Calculated properties

Task: estimate the SOGGA result for L12 Ni₃Sn.
Answer: volume of the unit cell (4 atoms) 49.26 Å³ and volume per atom 12.32 Å³

Q: What does r²SCAN give for Ta₂NbCN₂ (Amm2)?
A: The volume of the conventional unit cell is 140.0 Å³ and the number of formula units Z is 2.

Task: estimate the PBEsol result for Hf₄NbMoC₅N (P1).
Answer: unit cell volume (12 atoms) 137.9 Å³

Q: What does r²SCAN give for Ca₆AlSi₂ (Pnma)?
A: The conventional cell volume is 1026 Å³ and the number of atoms in the cell is 36.

Task: estimate the PBEsol result for LiMgBN2 (I-4m2).
Answer: unit cell volume 126.3 Å³ and number of atoms in the cell 10

Q: What does HSE06 give for SrNiYTaO₆ (F4̄3m)?
A: The cell volume (40 atoms) is 487.2 Å³.

Q: What does r²SCAN give for NaCdAsO₄ (I4̄)?
A: The unit cell volume (14 atoms) is 229.8 Å³.

Task: estimate the HSE06 result for Ba₂LaBiO₆ (C2/m).
Answer: unit cell volume 337.4 Å³ and number of atoms in the cell 20

Q: What does r²SCAN give for antifluorite diberyllium boride?
A: The unit cell volume (Z = 4) is 95.52 Å³.

Q: What does r2SCAN+rVV10 give for SrAg2C2O6 (P-3)?
A: The unit cell volume (Z = 1) is 152.7 Å³.

Task: estimate the PBE+U result for DyCrTeO₆ (P3̄1c).
Answer: conventional cell volume (18 atoms) 228.4 Å³ and volume per atom 12.69 Å³

Q: What does r2SCAN+rVV10 give for La₂PBr₂ (P3̄m1)?
A: The conventional cell volume (Z = 1) is 157.3 Å³.

Task: estimate the HSE06+D3 result for PtSe2 (R-3m).
Answer: unit-cell volume (hexagonal axes, Z = 3) 211.6 Å³

Q: What does EAM (force field) give for Ti₃W₂ (R3̄m)?
A: The unit cell volume (hexagonal axes) is 254.6 Å³ and the number of formula units Z is 3.

Task: estimate the r²SCAN result for Sc₅InGaN₇ (R3m).
Answer: cell volume V (hexagonal axes, Z = 3) 473.2 Å³

Q: What does PBEsol give for PdNi₆Au₃Sn₂ (P3̄m1)?
A: The unit cell volume (12 atoms) is 165.8 Å³.

Q: What does LAK give for In₃Al₂P₅ (I4̄m2)?
A: The volume of the unit cell (20 atoms) is 483.2 Å³.

Task: estimate the r2SCAN+U result for YTi₂O₅ (Pmn2₁).
Answer: unit cell volume (Z = 2) 204.5 Å³ and volume per atom 12.78 Å³

Task: estimate the r²SCAN result for BaRu2O6 (Fm-3m).
Answer: cell volume V (Z = 4) 466.6 Å³

Task: estimate the HSE06 result for Ga₃Al₂P₃As₂ (Imm2).
Answer: unit cell volume 428.3 Å³ and number of atoms in the cell 20

Task: estimate the r²SCAN result for Ru₄PtNi (Cmmm).
Answer: unit-cell volume (Z = 2) 161.0 Å³

Q: What does HSE06 give for Cs2AgYF6 (Fm-3m)?
A: The volume of the conventional unit cell is 810.4 Å³, the number of atoms in the cell is 40 and the volume per atom is 20.26 Å³.

Q: What does PET-OMat-S (machine-learned potential) give for Na₂Al₂SiSb (P4mm)?
A: The conventional cell volume is 144.7 Å³ and the number of formula units Z is 1.

Task: estimate the r²SCAN result for CaPt2Sn2 (P4/nmm).
Answer: unit-cell volume 223.4 Å³, number of formula units Z 2 and volume per atom 22.34 Å³